Calculated properties

[r2SCAN+rVV10] PtAgBi2 intermetallic (#164): unit cell volume (Z = 1) = 96.44 Å³, volume per atom = 24.11 Å³
[DFT (r2SCAN)] PtCoAl3 intermetallic (#11): unit cell volume = 146.5 Å³, number of formula units Z = 2
[HSEsol] cadmium indium sulfide (Cd3In2S6) (#146): unit cell volume (hexagonal axes) = 842.5 Å³, number of formula units Z = 3
[DFT (PBEsol)] Ta2VCo3 intermetallic (#194): unit cell volume (Z = 2) = 152.8 Å³
[MACE-MPA-0 (machine-learned potential)] IrNiCu intermetallic (#156): unit cell volume = 38.03 Å³, number of atoms in the cell = 3, volume per atom = 12.68 Å³
[DFT (r2SCAN)] sodium trisilicate (#36): unit cell volume = 661.0 Å³, number of atoms in the cell = 48
[SevenNet-l3i5 (machine-learned potential)] barium scandium oxide (Ba2Sc2O5) (#123): unit cell volume (Z = 1) = 145.5 Å³, volume per atom = 16.16 Å³
[DFT (r2SCAN)] magnesium zirconium aluminum boride (Mg2ZrAlB8) (#6): unit cell volume = 340.6 Å³, number of atoms in the cell = 36, volume per atom = 9.460 Å³
[r2SCAN+U] AcFeO2 (R-3m): unit cell volume (hexagonal axes, 24 atoms) = 474.0 Å³
[DFT (r2SCAN)] half-Heusler BiNiY (#216): unit cell volume = 268.3 Å³, number of formula units Z = 4, volume per atom = 22.36 Å³
[PBE+D3(BJ)] P4SeS5 (Cm): unit cell volume = 381.9 Å³, number of formula units Z = 2
[PBEsol+D4] MgS (F-43m): unit cell volume (8 atoms) = 177.7 Å³, volume per atom = 22.21 Å³
[r2SCAN+rVV10] chromium tin carbide (CrSn4C5) (#156): unit cell volume (10 atoms) = 151.4 Å³
[DFT (r2SCAN)] ordered HgS0.75Se0.25 (#8): unit cell volume (16 atoms) = 430.1 Å³, volume per atom = 26.88 Å³
[rev-vdW-DF2] arsenic(III) sulfide (#11): unit cell volume (10 atoms) = 220.3 Å³
[r2SCAN+rVV10] GaGe2As (#122): unit cell volume = 367.0 Å³, number of atoms in the cell = 16